Computed values

Q: What does r2SCAN+U give for francium thallium cerium fluoride (Fr2TlCeF6) (Fm-3m)?
A: The unit cell volume (40 atoms) is 974.4 Å³.

Task: estimate the AM05 result for SiSn (P6_3mc).
Answer: unit cell volume 216.0 Å³ and number of atoms in the cell 8

Task: estimate the DFT (r2SCAN) result for TlHf2V3O12 (R-3c).
Answer: unit cell volume (hexagonal axes, Z = 6) 1824 Å³

Task: estimate the DFT (PBEsol) result for cubic perovskite NbO3Sr (Pm-3m).
Answer: unit cell volume (5 atoms) 64.88 Å³

Task: estimate the DFT (r2SCAN) result for AuScO (R-3m).
Answer: unit cell volume (hexagonal axes) 281.9 Å³, number of atoms in the cell 18 and volume per atom 15.66 Å³

Q: What does DFT (r2SCAN) give for terbium ruthenium silicide (TbRu2Si2) (I4/mmm)?
A: The unit cell volume (Z = 2) is 165.7 Å³.

Q: What does PET-OMAD-S+D3(BJ) (machine-learned potential) give for magnesium zinc oxide (Mg2ZnO3) (P-3m1)?
A: The unit cell volume is 55.59 Å³ and the number of formula units Z is 1.

Task: estimate the DFT (r2SCAN) result for beryllium nickel fluoride (BeNiF6) (R-3).
Answer: unit cell volume (hexagonal axes) 220.6 Å³, number of atoms in the cell 24 and volume per atom 9.190 Å³